DFT results

Calculations on a tellurium-site vacancy (VTe) in AgInSeTe [Cc] (Δμ at the growth limit of lowest defect ΔHf) with r2SCAN+rVV10 with HSE06 band edges yield a defect formation energy with EF halfway between the VBM and CBM of 1.72 eV.